First-principles data

Si substituting for Ga (Si_Ga) in ZnGa2O4 (zinc gallium oxide) (No. 74) (Wyckoff site 4e at 0, 0.25, 0.63, growth conditions giving the lowest defect formation energy) was studied in r2SCAN with HSE06 band edges, where its formation energy with Fermi level at valence band top (charge +1) equals -1.97 eV and its formation energy with Fermi level at valence band top (charge 0) equals 1.37 eV. Within r2SCAN+rVV10 with HSE06 band edges, K on Ag's site in K2AgSbS4 (Pnn2) (site 2a at 0 0 0.51, in the growth that favours it most) (remark: further charges may be stable) is found to have a formation energy with Fermi level at valence band top (charge 0) of 0.59 eV. Within r2SCAN with HSE06 band edges, antisite Mg on the Ba sublattice (Mg_Ba) in BaMg(CO3)2 (barium magnesium carbonate) (No. 148) (under the most favorable growth conditions for the defect) (remark: further charges may be stable) is found to have a formation energy with Fermi level at valence band top (charge +1) of 0.63 eV and a formation energy with Fermi level at valence band top (charge 0) of 2.05 eV. Within r2SCAN with HSE06 band edges, Ni substituting for Mg (Ni_Mg) in Mg2Si2As3P (No. 5) (under the most favorable growth conditions for the defect) is found to have a formation energy with Fermi level at valence band top (charge +3) of 1.92 eV, a formation energy with Fermi level at valence band top (charge +2) of 1.22 eV, a formation energy with Fermi level at valence band top (charge +1) of 1.03 eV, a formation energy with Fermi level at valence band top (charge 0) of 1.24 eV, a formation energy with Fermi level at valence band top (charge -1) of 2.39 eV and a formation energy with Fermi level at valence band top (charge -2) of 4.53 eV. N substituting for O (N_O) in wolframite-type scandium orthoniobate (Wyckoff position 4g (0.28, 0.39, 0.06), chemical potential limit giving the lowest defect formation energy) was studied in r2SCAN with HSE06 band edges (remark: further charges may be stable), where its formation energy with Fermi level at valence band top (charge +3) equals -2.76 eV, its formation energy with Fermi level at valence band top (charge +2) equals -0.75 eV, its formation energy with Fermi level at valence band top (charge +1) equals 0.93 eV, its formation energy with Fermi level at valence band top (charge 0) equals 2.74 eV and its formation energy with Fermi level at valence band top (charge -1) equals 4.81 eV. Mg on Sc's site in zircon-type ScVO4 (I41/amd) (in the growth that favours it most) was studied in r2SCAN with HSE06 band edges, where its formation energy with Fermi level at valence band top (charge +1) equals 1.34 eV and its formation energy with Fermi level at valence band top (charge -1) equals 3.15 eV. In substituting for Cd (In_Cd) in CdGeAsP (No. 24) (under the most favorable growth conditions for the defect) was studied in r2SCAN with HSE06 band edges, where its formation energy with Fermi level at valence band top (charge +1) equals -0.32 eV and its formation energy with Fermi level at valence band top (charge 0) equals 0.72 eV. Re on Mo's site in 2H-MoS2 (P63/mmc) (in the growth that favours it most) was studied in r2SCAN+rVV10 with HSE06 band edges (remark: further charges may be stable; The perfect crystal gains by a distortion that a defect or a carrier set off in another calculation, so it is probably unstable at 0 K, and these numbers are for the undistorted form), where its formation energy with Fermi level at valence band top (charge +1) equals 0.01 eV and its formation energy with Fermi level at valence band top (charge -1) equals 2.53 eV. A missing Cd atom (v_Cd) in Cd2GeSiAs4 (No. 82) (2c position, (x, y, z) = (0, 0.5, 0.25), growth chemical potentials minimizing the defect's E_form) was studied in r2SCAN+rVV10 with HSE06 band edges, where its formation energy with Fermi level at valence band top (charge +2) equals 2.37 eV, its formation energy with Fermi level at valence band top (charge 0) equals 2.21 eV, its formation energy with Fermi level at valence band top (charge -1) equals 2.22 eV and its formation energy with Fermi level at valence band top (charge -2) equals 2.29 eV. Within r2SCAN+rVV10 with HSE06 band edges, O substituting for Bi (O_Bi) in half-Heusler LaPdBi (under the most favorable growth conditions for the defect) is found to have a formation energy with Fermi level at valence band top (charge +1) of 3.31 eV and a formation energy with Fermi level at valence band top (charge 0) of 3.77 eV. Within r2SCAN+rVV10 with HSE06 band edges, an interstitial H atom (H_i) in Al2TeSe2 (No. 109) (under the most favorable growth conditions for the defect) is found to have a formation energy with Fermi level at valence band top (charge +1) of 0.35 eV and a formation energy with Fermi level at valence band top (charge -1) of 3.13 eV. Within r2SCAN with HSE06 band edges, dysprosium substituting for platinum in PtZnF6 (R-3) (defect formation energy minimized over growth conditions) (remark: further charges may be stable) is found to have a formation energy with Fermi level at valence band top (charge 0) of 1.69 eV and a formation energy with Fermi level at valence band top (charge -1) of 3.13 eV. Within r2SCAN with HSE06 band edges, W on Ga's site in zinc-blende GaAs (F-43m) (in the growth that favours it most) is found to have a formation energy with Fermi level at valence band top (charge +2) of 2.44 eV, a formation energy with Fermi level at valence band top (charge +1) of 1.99 eV, a formation energy with Fermi level at valence band top (charge 0) of 2.87 eV, a formation energy with Fermi level at valence band top (charge -1) of 4.09 eV and a formation energy with Fermi level at valence band top (charge -2) of 6.04 eV. A missing Ti atom (v_Ti) in Zr5Ti7O24 (No. 7) (Wyckoff position 2a at (0.35, 0.08, 0.75), chemical potentials most favourable to the defect) was studied in r2SCAN with HSE06 band edges, where its formation energy with Fermi level at valence band top (charge -3) equals 11.82 eV and its formation energy with Fermi level at valence band top (charge -4) equals 13.27 eV. Mo on In's site in In2MoO6 (P42/mnm) (in the growth that favours it most) was studied in r2SCAN with HSE06 band edges (remark: further charges may be stable; Its formation energy is below zero at every Fermi level, so either the crystal takes up this defect in bulk, or a competing phase that would limit it isn't listed), where its formation energy with Fermi level at valence band top (charge +3) equals -7.72 eV and its formation energy with Fermi level at valence band top (charge +2) equals -5.89 eV. I substituting for Te (I_Te) in InGeTe3 (No. 162) (under the most favorable growth conditions for the defect) was studied in r2SCAN+rVV10 with HSE06 band edges, where its formation energy with Fermi level at valence band top (charge +1) equals 0.24 eV, its formation energy with Fermi level at valence band top (charge 0) equals 1.28 eV and its formation energy with Fermi level at valence band top (charge -1) equals 2.44 eV.